Simulation summary

dilead silicate (space group #139) | LDA | cell volume V (Z = 2): 172.5 Å³ | volume per atom: 12.32 Å³
Cs2K2CdP2 (space group #166) | SCAN+rVV10 | cell volume V (hexagonal axes): 840.4 Å³ | number of formula units Z: 3
W4Ag3 (space group #42) | r²SCAN | cell volume V: 458.8 Å³ | number of atoms in the cell: 28